Compound	Symmetry	Method	Remark	Result
Au2 Ga1 Ti1	No. 225	r²SCAN	elastically unstable	ρ 12.8 g cm⁻³
Co1 Nb1 O8 Sr4	No. 65	r²SCAN+rVV10	-	ρ 5.64 g cm⁻³; decomposition energy (negative if stable) -26 meV per atom; E<sub>coh</sub> per atom 5.94 eV atom⁻¹
Cd1 Sb4 Sn2 Zn1	No. 156	r²SCAN+rVV10	-	ρ 6.91 g cm⁻³; decomposition energy (negative if stable) 125 meV per atom; E<sub>coh</sub> per atom 2.58 eV atom⁻¹; Fermi-level density of states 0.48 per eV per atom
amorphous La36Si36B28 oxynitride with 27% N	-	r²SCAN+rVV10	a learned potential made the glass	mass density 4.273 g cm⁻³; modulus of elasticity 84.386 GPa; mean cation coordination number 4.931; average bond length d<sub>avg</sub> 2.106 Å; formation energy per atom -2.668 eV atom⁻¹